Computed values

According to r2SCAN, Al10 Cr2 Mg1 [Cmcm] has a density of states at the Fermi level of 0.38 per eV per atom.
According to r2SCAN, La2Ag3AuAl4 [P-4m2] has a density of states at the Fermi level of 0.60 per eV per atom.
At the r2SCAN level, ScRu2Sn2 [Pmmn] shows a density of states at the Fermi level of 0.57 per eV per atom.
According to r2SCAN, BaPd2P [Cmmm] has a density of states at the Fermi level of 0.27 per eV per atom.
According to r2SCAN, LaMgCoGe2 [I-4m2] has a density of states at the Fermi level of 0.36 per eV per atom.
At the r2SCAN level, Ba1 In2 Sc1 [P4/mmm] shows a density of states at the Fermi level of 0.74 per eV per atom.
At the r2SCAN+rVV10 level, La6SbP2Te3 [C2/m] shows a density of states at the Fermi level of 0.39 per eV per atom.
According to r2SCAN, B2 Co5 Si1 Ti2 [P4/mbm] has a density of states at the Fermi level of 0.41 per eV per atom.
At the r2SCAN level, Co1 Cr2 Ir1 [P4/mmm] shows a density of states at the Fermi level of 0.98 per eV per atom.
At the r2SCAN level, Ag2 Ca1 F8 In1 [P2/m] shows a density of states at the Fermi level of 0.25 per eV per atom.
According to r2SCAN, Cu1 Pd2 W1 [R3m] has a density of states at the Fermi level of 0.80 per eV per atom.
At the r2SCAN level, Pd4 Ta1 Ti1 [P4/mmm] shows a density of states at the Fermi level of 0.33 per eV per atom.
According to r2SCAN+rVV10, Ag1 S1 Se1 Te1 Tl1 Zr1 [P21/m] has a density of states at the Fermi level of 0.038 per eV per atom.
At the r2SCAN level, In1 Ir2 Si2 [I4/mmm] shows a density of states at the Fermi level of 0.29 per eV per atom.
At the r2SCAN+rVV10 level, Y6CoTe2 [Amm2] shows a density of states at the Fermi level of 0.78 per eV per atom.
At the r2SCAN level, Y9In3C2 [P-3m1] shows a density of states at the Fermi level of 0.49 per eV per atom.
According to r2SCAN, Ge4 Ni1 Pt3 Sr2 [P-4m2] has a density of states at the Fermi level of 0.47 per eV per atom.
According to r2SCAN, Ge2 Ti1 Y2 [P4/mbm] has a density of states at the Fermi level of 0.44 per eV per atom.
At the r2SCAN+U+rVV10 level, Cl8 Cs1 Fe2 Zn1 [C2/m] shows a density of states at the Fermi level of 0.64 per eV per atom.
At the r2SCAN level, CaAuIn6 [P4/mmm] shows a density of states at the Fermi level of 0.29 per eV per atom.
At the r2SCAN level, B2 C2 Ce1 [P4/mbm] shows a density of states at the Fermi level of 0.36 per eV per atom.
At the r2SCAN level, Al2 Sc1 Ta1 [Pmmm] shows a density of states at the Fermi level of 0.51 per eV per atom.
At the r2SCAN level, La4 Pd12 Zn1 [Im-3m] shows a density of states at the Fermi level of 0.14 per eV per atom.
At the r2SCAN level, Ba2NiGe3 [Fmmm] shows a density of states at the Fermi level of 0.70 per eV per atom.
According to r2SCAN+rVV10, Cr1 S6 Sb2 [C2/m] has a density of states at the Fermi level of 0.26 per eV per atom.
At the r2SCAN level, La1 Pd7 Zn5 [Imm2] shows a density of states at the Fermi level of 0.31 per eV per atom.
At the r2SCAN level, Mn3 Sc2 Si4 [P21/c] shows a density of states at the Fermi level of 0.46 per eV per atom.
According to r2SCAN, Au1 Pd12 Pt3 [P4/mmm] has a density of states at the Fermi level of 1.33 per eV per atom.
According to r2SCAN, La3 Ni2 Sn4 [C2/m] has a density of states at the Fermi level of 0.55 per eV per atom.
At the r2SCAN level, Ti12In3Sn [Pmmm] shows a density of states at the Fermi level of 0.92 per eV per atom.
At the r2SCAN level, Ag2 In3 La2 [C2/m] shows a density of states at the Fermi level of 0.61 per eV per atom.
At the r2SCAN level, Mg2 Pt3 Sc3 [P63/mcm] shows a density of states at the Fermi level of 0.68 per eV per atom.